First-principles data

With r2SCAN+rVV10, we obtain for the cesium bismuth mercury telluride CsBiHgTe3 (Cmcm) a net spin moment of 0.00 μB per atom.

With r2SCAN, we obtain for the lithium yttrium silicide Li4Y3Si4 (Immm) a net spin moment of 0.00 μB per atom.

Calculations on the lithium scandium sulfide LiScS2 (Cm) with r2SCAN yield a net spin moment of 0.00 μB per atom.

With r2SCAN, we obtain for the strontium iridium silicide Sr2IrSi5 (Amm2) a net spin moment of 0.00 μB per atom.

Calculations on Sb2Te3 (C2/m) with r2SCAN+rVV10 yield a net spin moment of 0.00 μB per atom.

With r2SCAN, we obtain for CaGe2O5 (P-1) a net spin moment of 0.00 μB per atom.

With PBEsol, we obtain for the barium zinc tungsten oxide Ba2ZnWO6 (Fm-3m) a net spin moment of 0.00 μB per atom.

Calculations on Na2SO4 (I-42m) with PBE yield a net spin moment of 0.00 μB per atom.